{"compound": "Co3Pt4Ni2", "space_group": "C2/m", "method": "EAM (force field)", "volume of the unit cell [Å³]": 225.6, "number of atoms in the cell": 18}
{"compound": "Co2PdPt5", "space_group": "I4/mmm", "method": "PBEsol", "volume of the unit cell (Z = 2) [Å³]": 223.7}
{"compound": "Na1 P1 S3", "space_group": "Immm", "method": "r2SCAN+SOC", "volume of the unit cell (Z = 4) [Å³]": 496.8}
{"compound": "Cu1 Fe1 Sb1", "space_group": "P4/nmm", "method": "PBEsol", "volume of the unit cell [Å³]": 91.72, "number of formula units Z": 2, "volume per atom [Å³]": 15.29}
{"compound": "Mo1 S8 Ti2 V1", "space_group": "Pmm2", "method": "r2SCAN+rVV10", "volume of the unit cell [Å³]": 222.6, "number of formula units Z": 1, "volume per atom [Å³]": 18.55}
{"compound": "Ba1 Br6 Cs2 V1", "space_group": "P2₁/c", "method": "PBE", "volume of the unit cell [Å³]": 770.0, "number of atoms in the cell": 20}
{"compound": "antiperovskite Gd₃AlC", "method": "SevenNet-0 (machine-learned potential)", "volume of the unit cell [Å³]": 120.3, "number of formula units Z": 1}
{"compound": "MgSnN2", "space_group": "Pna21", "method": "r2SCAN", "volume of the unit cell [Å³]": 222.8, "number of formula units Z": 4}
{"compound": "marcasite-type RuSb₂", "space_group": "Pnnm", "method": "OFR2", "volume of the unit cell (Z = 2) [Å³]": 126.9, "volume per atom [Å³]": 21.15}
{"compound": "Pb2 S1", "space_group": "Pmma", "method": "r2SCAN+rVV10", "volume of the unit cell [Å³]": 2172, "number of formula units Z": 26}
{"compound": "F1 O7 Ta3", "space_group": "Cmmm", "method": "r2SCAN", "volume of the unit cell (22 atoms) [Å³]": 265.1, "volume per atom [Å³]": 12.05}
{"compound": "HfFeZn4", "space_group": "F-43m", "method": "PBEsol", "volume of the unit cell [Å³]": 329.3, "number of atoms in the cell": 24}
{"compound": "In1 Rh1 Ru2 Sc4", "space_group": "R3̄m", "method": "r2SCAN", "volume of the unit cell (hexagonal axes, 24 atoms) [Å³]": 423.8}
{"compound": "Al5 Co1 Cu4", "space_group": "P4/mmm", "method": "PBEsol", "volume of the unit cell (10 atoms) [Å³]": 125.6}
{"compound": "Co1 Ni1 Pd1 Pt3 Si6", "space_group": "Pm", "method": "HISS", "volume of the unit cell (12 atoms) [Å³]": 156.2}
{"compound": "As2 S1 Se2", "space_group": "R3̄m", "method": "PET-OMat-S+D3(BJ) (machine-learned potential)", "volume of the unit cell (hexagonal axes, Z = 3) [Å³]": 326.2}
{"compound": "Ag5Pt4Ni", "space_group": "Pmmm", "method": "MACE-MPA-0 (machine-learned potential)", "volume of the unit cell [Å³]": 162.3, "number of formula units Z": 1}
{"compound": "Ru2Co2Ag", "space_group": "I4mm", "method": "PET-OMat-S (machine-learned potential)", "volume of the unit cell (10 atoms) [Å³]": 133.2}
{"compound": "LaAsO4", "space_group": "I41/amd", "method": "HSE06", "volume of the unit cell [Å³]": 358.6, "number of atoms in the cell": 24, "volume per atom [Å³]": 14.94}
{"compound": "Al1 Pt2 Sr2", "space_group": "Immm", "method": "r2SCAN", "volume of the unit cell [Å³]": 239.0, "number of formula units Z": 2, "volume per atom [Å³]": 23.90}
{"compound": "Ga1 Sc4 Zn1", "space_group": "I422", "method": "r2SCAN", "volume of the unit cell (12 atoms) [Å³]": 259.3}
{"compound": "Cs2Hg6S7", "space_group": "P42nm", "method": "r2SCAN+rVV10", "volume of the unit cell (Z = 2) [Å³]": 850.2}
{"compound": "H3 K1 O6 Se2", "space_group": "Pbcn", "method": "MS2", "volume of the unit cell [Å³]": 662.4, "number of atoms in the cell": 48}
{"compound": "iridarsenite (IrAs₂)", "method": "PBEsol", "volume of the unit cell (Z = 4) [Å³]": 209.6}